Calculated properties

Formula; Space group; Functional; Result
RbKMgSnTe4; I222; DFT-r2SCAN; "conventional cell volume 577.1 Å³; number of atoms in the cell 16"
CsCuZrS3; Cmcm; r2SCAN+rVV10; conventional cell volume (24 atoms) 565.9 Å³
InGa2N3; P3m1; GFN1-xTB (tight binding); "conventional cell volume (Z = 2) 171.1 Å³; volume per atom 14.26 Å³"
mixed-valence perovskite CsAuBr3; -; B3LYP; "conventional cell volume 812.2 Å³; number of atoms in the cell 20"
LiMoOsAl; F-43m; DFT-PBEsol; "conventional cell volume (Z = 4) 217.5 Å³; volume per atom 13.59 Å³"
Ge5S2SeTe2; I4mm; MACE-MPA-0 (machine-learned potential); "conventional cell volume 483.8 Å³; number of atoms in the cell 20"
SnNb2O6; P-3; DFT-r2SCAN; "conventional cell volume 126.0 Å³; number of formula units Z 1; volume per atom 14.00 Å³"
Nb2Pb15Se3; P-6m2; DFT-r2SCAN; "conventional cell volume 571.2 Å³; number of atoms in the cell 20"